First-principles data

KLiHI in P4mm by PBE+D3(BJ) -> unit-cell volume (4 atoms) 104.8 Å³
Co2Pd3 in C2/m by MACE-MPA-0 (machine-learned potential) -> unit-cell volume 138.8 Å³, number of formula units Z 2
2H-gallium monoarsenide by GGA-PBE -> unit-cell volume 94.92 Å³, number of atoms in the cell 4
CsLa2CuTeSe3 in Cmcm by r²SCAN -> unit-cell volume (Z = 4) 1030 Å³, volume per atom 32.19 Å³
KRuO3 in P21/c by r²SCAN -> unit-cell volume 384.8 Å³, number of atoms in the cell 20
ZrAl31Bi16Sb16 in C2 by r2SCAN+rVV10 -> unit-cell volume 3928 Å³, number of formula units Z 2, volume per atom 30.69 Å³
Ti2Cu2C in R-3m by MACE-MPA-0 (machine-learned potential) -> unit-cell volume (hexagonal axes, 15 atoms) 198.1 Å³
Ba5Nb2O9 in I4/mmm by r²SCAN -> unit-cell volume 537.9 Å³, number of formula units Z 2
LiCaAs in Pnma by PET-OMAD-S (machine-learned potential) -> unit-cell volume (Z = 4) 239.6 Å³, volume per atom 19.96 Å³
MgS2 in Pa-3 by r2SCAN+D3(BJ)-ATM -> unit-cell volume (Z = 4) 224.4 Å³
Ba2SiO4 in I4/mmm by r2SCAN0 -> unit-cell volume 192.2 Å³, number of atoms in the cell 14, volume per atom 13.73 Å³
L12 AuCu3 in Pm-3m by EAM (force field) -> unit-cell volume (Z = 1) 52.11 Å³